DFT results

r2SCAN+rVV10 predicts that BaAl2Se2S2 (space group #66) (at 600 K) has a median velocity of phonons carrying heat along the worst-conducting direction of 1.6 km/s and a τ_median of heat carriers along the axis of smallest κ of 8.3 ps.
r2SCAN+rVV10 gives K2BiCrSe4 (space group #10) a DOS-weighted average of E − E_VBM over occupied Cr 3d states of -2.15 eV, a Se 4p orbital occupancy per atom of 4.8 and a DOS-weighted average of E − E_VBM over occupied Se 4p states of -2.27 eV.
HSE gives PdAu2In (space group P4/mmm) a lowest Γ-point phonon frequency excluding acoustic modes (imaginary reported as negative) of 69.32 cm⁻¹.
r²SCAN predicts that Ba2CaGa2As4 (space group #12) has an E_g (r2SCAN, no SOC) of 0.22 eV.
ensemble Monte Carlo (on r2SCAN's valleys corrected by HSE06) predicts that BaSr2MgSi2O8 (space group #164) has an electron drift velocity reduction from E_peak to 2E_peak of 38 %, a peak drift velocity v_p of electrons of 1.50 10⁷ cm/s, a field required for 90% of maximum electron velocity of 450 kV/cm, an electron mobility parallel to the electric field (Monte Carlo) of 52 cm² V⁻¹ s⁻¹, an electric field at peak electron drift velocity of 590 kV/cm and a mean electron energy ⟨E⟩ (F = 300 kV/cm) of 0.068 eV.
r2SCAN+U gives CuNbO3 (space group #12) a bulk elastic modulus of 54 GPa.
r²SCAN predicts that BaHo2PdO5 (space group #127) has a principal EFG component V_zz at the Ba site of -8.72 ×10²¹ V/m², a Ba-site field-gradient asymmetry parameter of 0.00, a modulus of the barium nuclear quadrupole coupling e²Qq/h of 49.7 MHz and a frequency of the uppermost Ba NQR line of 24.9 MHz.
r²SCAN predicts that La2Ni3 (space group #64) has a width of the photon-energy range with hyperbolic dispersion of 0.00 eV and an interband ε_2 averaged over 800–2500 nm of 43.